Computed values

| compound | space group | system | functional | result |
|---|---|---|---|---|
| Sn₂SbTe₄ | Cmmm, #65 | recoil-free γ-ray resonance absorption by tin-119 | r²SCAN+rVV10 | isomer shift against CaSnO3 or SnO2 (Sn) 3.06 mm/s; quadrupole splitting (Sn) 0.29 mm/s; field gradient Vzz (Sn) -3.54 ×10²¹ V/m²; field gradient's asymmetry (Sn) 0.09 |
| Ni2NbSn | Fm-3m | 119Sn Mössbauer spectrum | r2SCAN meta-GGA | isomer shift against CaSnO3 or SnO2 (Sn) 1.15 mm/s; quadrupole splitting (Sn) 0.00 mm/s |
| Zr₆Sn₂O | P4/mnc, #128 | recoil-free γ-ray resonance absorption by tin-119 | r2SCAN meta-GGA | isomer shift against CaSnO3 or SnO2 (Sn) 1.53 mm/s; quadrupole splitting (Sn) 0.66 mm/s; field gradient Vzz (Sn) -7.12 ×10²¹ V/m²; field gradient's asymmetry (Sn) 0.88 |
| LaAuSnTe3 | P21/m | 119Sn Mössbauer spectrum | r²SCAN+rVV10 | isomer shift against CaSnO3 or SnO2 (Sn) 3.69 mm/s; quadrupole splitting (Sn) 0.48 mm/s; field gradient Vzz (Sn) -5.74 ×10²¹ V/m²; field gradient's asymmetry (Sn) 0.31 |
| La₂YSnO | P4/mmm, #123 | recoil-free γ-ray resonance absorption by tin-119 | r2SCAN meta-GGA | isomer shift against CaSnO3 or SnO2 (Sn) 1.75 mm/s; quadrupole splitting (Sn) 0.68 mm/s; field gradient Vzz (Sn) -8.18 ×10²¹ V/m²; field gradient's asymmetry (Sn) 0.00 |
| Ag₂Ga₂Sn | P4/mbm, #127 | recoil-free γ-ray resonance absorption by tin-119 | r2SCAN meta-GGA | isomer shift against CaSnO3 or SnO2 (Sn) 2.77 mm/s; quadrupole splitting (Sn) 0.64 mm/s; field gradient Vzz (Sn) -7.67 ×10²¹ V/m²; field gradient's asymmetry (Sn) 0.00 |
| LuNi₄Sn | F-43m, #216 | recoil-free γ-ray resonance absorption by tin-119 | r2SCAN meta-GGA | isomer shift against CaSnO3 or SnO2 (Sn) 1.59 mm/s; quadrupole splitting (Sn) 0.00 mm/s |
| V4GaSnN2 | P-6m2 | 119Sn Mössbauer spectrum | r2SCAN meta-GGA | isomer shift against CaSnO3 or SnO2 (Sn) 1.95 mm/s; quadrupole splitting (Sn) 2.28 mm/s; field gradient Vzz (Sn) -27.5 ×10²¹ V/m²; field gradient's asymmetry (Sn) 0.00 |
| SnBi2As3 | I4/mmm | 119Sn Mössbauer spectrum | r²SCAN+rVV10 | isomer shift against CaSnO3 or SnO2 (Sn) 2.59 mm/s; quadrupole splitting (Sn) 0.12 mm/s; field gradient Vzz (Sn) -1.49 ×10²¹ V/m²; field gradient's asymmetry (Sn) 0.00 |
| Ni₁₂SnB₅ | Immm, #71 | recoil-free γ-ray resonance absorption by tin-119 | r2SCAN meta-GGA | isomer shift against CaSnO3 or SnO2 (Sn) 1.33 mm/s; quadrupole splitting (Sn) 0.66 mm/s; field gradient Vzz (Sn) -7.00 ×10²¹ V/m²; field gradient's asymmetry (Sn) 0.96 |
| Pd₆SnB₂ | C2/m, #12 | recoil-free γ-ray resonance absorption by tin-119 | r2SCAN meta-GGA | isomer shift against CaSnO3 or SnO2 (Sn) 1.87 mm/s; quadrupole splitting (Sn) -1.51 mm/s; field gradient Vzz (Sn) 17.4 ×10²¹ V/m²; field gradient's asymmetry (Sn) 0.52 |
| YAu₂Sn | Fm-3m, #225 | recoil-free γ-ray resonance absorption by tin-119 | r2SCAN meta-GGA | isomer shift against CaSnO3 or SnO2 (Sn) 2.10 mm/s; quadrupole splitting (Sn) 0.00 mm/s |
| LaSnOTe₂ | P4/nmm, #129 | recoil-free γ-ray resonance absorption by tin-119 | r²SCAN+rVV10 | isomer shift against CaSnO3 or SnO2 (Sn) 2.54 mm/s; quadrupole splitting (Sn) 0.77 mm/s; field gradient Vzz (Sn) -9.31 ×10²¹ V/m²; field gradient's asymmetry (Sn) 0.00 |
| Zr₄SnTe₅ | C2/m, #12 | recoil-free γ-ray resonance absorption by tin-119 | r²SCAN+rVV10 | isomer shift against CaSnO3 or SnO2 (Sn) 1.88 mm/s; quadrupole splitting (Sn) 0.12 mm/s; field gradient Vzz (Sn) -1.49 ×10²¹ V/m²; field gradient's asymmetry (Sn) 0.15 |
| MgSnP2O7 | P-1 | 119Sn Mössbauer spectrum | r2SCAN meta-GGA | isomer shift against CaSnO3 or SnO2 (Sn) 4.01 mm/s; quadrupole splitting (Sn) -1.21 mm/s; field gradient Vzz (Sn) 12.8 ×10²¹ V/m²; field gradient's asymmetry (Sn) 0.95 |
| Ba₂InSn₆ | P-3m1, #164 | recoil-free γ-ray resonance absorption by tin-119 | r2SCAN meta-GGA | isomer shift against CaSnO3 or SnO2 (Sn) 2.40 mm/s; quadrupole splitting (Sn) -0.87 mm/s; field gradient Vzz (Sn) 10.1 ×10²¹ V/m²; field gradient's asymmetry (Sn) 0.50 |
| Au4SnSb3 | Imm2 | 119Sn Mössbauer spectrum | r2SCAN meta-GGA | isomer shift against CaSnO3 or SnO2 (Sn) 2.63 mm/s; quadrupole splitting (Sn) -0.38 mm/s; field gradient Vzz (Sn) 4.53 ×10²¹ V/m²; field gradient's asymmetry (Sn) 0.11 |
| BaNi₃Sn₂ | P6₃/mmc, #194 | recoil-free γ-ray resonance absorption by tin-119 | r2SCAN meta-GGA | isomer shift against CaSnO3 or SnO2 (Sn) 1.81 mm/s; quadrupole splitting (Sn) 0.18 mm/s; field gradient Vzz (Sn) -2.23 ×10²¹ V/m²; field gradient's asymmetry (Sn) 0.00 |
| CrSn2F6 | P-1 | 119Sn Mössbauer spectrum | r²SCAN+rVV10 | isomer shift against CaSnO3 or SnO2 (Sn) 3.84 mm/s; quadrupole splitting (Sn) 1.53 mm/s; field gradient Vzz (Sn) -18.3 ×10²¹ V/m²; field gradient's asymmetry (Sn) 0.16 |
| La₈CuSn₂ | C2/m, #12 | recoil-free γ-ray resonance absorption by tin-119 | r2SCAN meta-GGA | isomer shift against CaSnO3 or SnO2 (Sn) 1.84 mm/s; quadrupole splitting (Sn) -0.51 mm/s; field gradient Vzz (Sn) 5.60 ×10²¹ V/m²; field gradient's asymmetry (Sn) 0.79 |
| K₂SnI₂Cl₂ | C2/m, #12 | recoil-free γ-ray resonance absorption by tin-119 | r²SCAN+rVV10 | isomer shift against CaSnO3 or SnO2 (Sn) 4.16 mm/s; quadrupole splitting (Sn) 0.26 mm/s; field gradient Vzz (Sn) -3.09 ×10²¹ V/m²; field gradient's asymmetry (Sn) 0.10 |
| V₄GaSnC₂ | P-6m2, #187 | recoil-free γ-ray resonance absorption by tin-119 | r2SCAN meta-GGA | isomer shift against CaSnO3 or SnO2 (Sn) 1.89 mm/s; quadrupole splitting (Sn) 2.16 mm/s; field gradient Vzz (Sn) -26.1 ×10²¹ V/m²; field gradient's asymmetry (Sn) 0.00 |
| FePtSnO₆ | P4₂nm, #102 | recoil-free γ-ray resonance absorption by tin-119 | r2SCAN meta-GGA | isomer shift against CaSnO3 or SnO2 (Sn) 0.23 mm/s; quadrupole splitting (Sn) -0.62 mm/s; field gradient Vzz (Sn) 7.54 ×10²¹ V/m²; field gradient's asymmetry (Sn) 0.04 |
| CsLaSnSe3 | P21/m | 119Sn Mössbauer spectrum | r²SCAN+rVV10 | isomer shift against CaSnO3 or SnO2 (Sn) 2.87 mm/s; quadrupole splitting (Sn) 0.98 mm/s; field gradient Vzz (Sn) -11.8 ×10²¹ V/m²; field gradient's asymmetry (Sn) 0.12 |